| Formula | Space group | Theory | Result |
|---|---|---|---|
| LaNi<sub>2</sub>Zn<sub>5</sub> | Immm | r2SCAN | electrons per atom (filled shells, La 5d) 2.8; band centre from the Fermi level (filled shells, La 5d) -2.21 eV; electrons per atom (filled shells, La 4f) 0.2; band centre from the Fermi level (filled shells, La 4f) -1.51 eV; electrons per atom (filled shells, Ni 3d) 9.0; band centre from the Fermi level (filled shells, Ni 3d) -1.80 eV |
| Ca<sub>5</sub>In<sub>2</sub>As | I4/mcm | r2SCAN | electrons per atom (filled shells, As 4p) 4.8; band centre from the Fermi level (filled shells, As 4p) -2.21 eV |
| Ca<sub>2</sub>MnIr<sub>3</sub>Si<sub>4</sub> | P-4m2 | r2SCAN | electrons per atom (filled shells, Mn 3d) 5.7; band centre from the Fermi level (filled shells, Mn 3d) -2.85 eV; electrons per atom (filled shells, Ir 5d) 8.2; band centre from the Fermi level (filled shells, Ir 5d) -3.44 eV; electrons per atom (filled shells, Si 3p) 3.0; band centre from the Fermi level (filled shells, Si 3p) -3.96 eV |
| Hf2WZn | P4/mmm | r2SCAN | electrons per atom (filled shells, Hf 5d) 3.2; band centre from the Fermi level (filled shells, Hf 5d) -1.87 eV; electrons per atom (filled shells, W 5d) 5.2; band centre from the Fermi level (filled shells, W 5d) -1.63 eV; electrons per atom (filled shells, Zn 3d) 9.9; band centre from the Fermi level (filled shells, Zn 3d) -7.13 eV |
| PdCuAgAu | P4mm | r2SCAN | electrons per atom (filled shells, Au 5d) 9.8; band centre from the Fermi level (filled shells, Au 5d) -4.54 eV |
| C<sub>14</sub>H<sub>14</sub>N<sub>2</sub> | P-1 | r2SCAN+rVV10 | electrons per atom (filled shells, C 2p) 2.9; band centre from the valence band top (filled shells, C 2p) -5.30 eV; electrons per atom (filled shells, H 1s) 0.7; band centre from the valence band top (filled shells, H 1s) -6.42 eV; electrons per atom (filled shells, N 2p) 3.4; band centre from the valence band top (filled shells, N 2p) -5.69 eV |
| HfTa<sub>6</sub>Sn<sub>6</sub> | P6/mmm | r2SCAN | electrons per atom (filled shells, Hf 5d) 3.0; band centre from the Fermi level (filled shells, Hf 5d) -2.24 eV; electrons per atom (filled shells, Ta 5d) 4.2; band centre from the Fermi level (filled shells, Ta 5d) -2.59 eV; electrons per atom (filled shells, Sn 5s) 1.3; band centre from the Fermi level (filled shells, Sn 5s) -8.28 eV |
| LaAl | Pbcm | r2SCAN | electrons per atom (filled shells, La 5d) 2.3; band centre from the Fermi level (filled shells, La 5d) -1.65 eV; electrons per atom (filled shells, La 4f) 0.1; band centre from the Fermi level (filled shells, La 4f) -1.07 eV; electrons per atom (filled shells, Al 3p) 2.1; band centre from the Fermi level (filled shells, Al 3p) -1.99 eV |